Computed values

Compound  Symmetry  Method  Result
rhombohedral MgI$_{2}$  #166  r²SCAN+rVV10  cell volume V (hexagonal axes) 309.4 Å³; number of formula units Z 3
UCoP2  I4/mmm  DFT-PBEsol  cell volume V 240.4 Å³; number of formula units Z 4; volume per atom 15.02 Å³
monoclinic KNaSO$_{4}$  #9  DFT-HSE06  cell volume V (Z = 4) 450.8 Å³
tetragonal PdPt$_{2}$Cu  #123  HISS  cell volume V (4 atoms) 56.91 Å³
monoclinic Cu$_{4}$PdO$_{5}$  #15  DFT-HSE06  cell volume V (40 atoms) 446.0 Å³
trigonal Sc$_{2}$MoO$_{6}$  #150  r²SCANh  cell volume V 311.9 Å³; number of formula units Z 3
orthorhombic SnGeO$_{4}$  #65  DFT-r2SCAN  cell volume V 128.6 Å³; number of formula units Z 2
orthorhombic VW$_{2}$B$_{4}$  #71  DFT-r2SCAN  cell volume V (Z = 2) 130.1 Å³